DFT results

Rb2CoPd2S4 (Fmmm, No. 69) / r2SCAN+rVV10 / Co quadrupolar coupling constant CQ (absolute value) 128 MHz / frequency of the uppermost Co NQR line 26.6 MHz / S-site Vzz -4.20 ×10²¹ V/m² / EFG asymmetry parameter η at the S site 0.99 / S quadrupolar coupling constant CQ (absolute value) 7.05 MHz / frequency of the uppermost S NQR line 4.06 MHz
La3MnWO6S3 (P63/m) / r2SCAN / O quadrupolar coupling constant CQ (absolute value) 2.33 MHz / frequency of the uppermost O NQR line 0.630 MHz / S-site Vzz 9.95 ×10²¹ V/m² / EFG asymmetry parameter η at the S site 0.27 / S quadrupolar coupling constant CQ (absolute value) 16.7 MHz / frequency of the uppermost S NQR line 8.44 MHz
CuSe2Cl (P2_1/c, No. 14) / r2SCAN+rVV10 / Cl quadrupolar coupling constant CQ (absolute value) 13.8 MHz / frequency of the uppermost Cl NQR line 7.79 MHz
Sr2BiAs2 (P4/mbm, No. 127) / r2SCAN+rVV10 / Bi quadrupolar coupling constant CQ (absolute value) 671 MHz / frequency of the uppermost Bi NQR line 112 MHz / As-site Vzz 19.8 ×10²¹ V/m² / EFG asymmetry parameter η at the As site 0.07 / As quadrupolar coupling constant CQ (absolute value) 149 MHz / frequency of the uppermost As NQR line 74.4 MHz
SrMn2Cl6 (P-31m, No. 162) / r2SCAN+U+rVV10 / Mn quadrupolar coupling constant CQ (absolute value) 0.926 MHz / frequency of the uppermost Mn NQR line 0.278 MHz / Cl-site Vzz -6.64 ×10²¹ V/m² / EFG asymmetry parameter η at the Cl site 0.06 / Cl quadrupolar coupling constant CQ (absolute value) 13.1 MHz / frequency of the uppermost Cl NQR line 6.56 MHz
CaGdCuS3 (Cmcm, No. 63) / r2SCAN / Gd quadrupolar coupling constant CQ (absolute value) 160 MHz / frequency of the uppermost Gd NQR line 80.9 MHz / Cu-site Vzz 1.15 ×10²¹ V/m² / EFG asymmetry parameter η at the Cu site 0.64 / Cu quadrupolar coupling constant CQ (absolute value) 6.12 MHz / frequency of the uppermost Cu NQR line 3.26 MHz
TiNiSi-type DyPdAl / r2SCAN / Al quadrupolar coupling constant CQ (absolute value) 4.23 MHz / frequency of the uppermost Al NQR line 1.19 MHz
CuSb2F12 (P-1) / r2SCAN+U+rVV10 / Sb quadrupolar coupling constant CQ (absolute value) 73.1 MHz / frequency of the uppermost Sb NQR line 21.7 MHz
Cs2NaAlBi2 (Ibam) / r2SCAN+rVV10 / Na quadrupolar coupling constant CQ (absolute value) 2.30 MHz / frequency of the uppermost Na NQR line 1.15 MHz / Al-site Vzz 0.25 ×10²¹ V/m² / EFG asymmetry parameter η at the Al site 0.15 / Al quadrupolar coupling constant CQ (absolute value) 0.882 MHz / frequency of the uppermost Al NQR line 0.263 MHz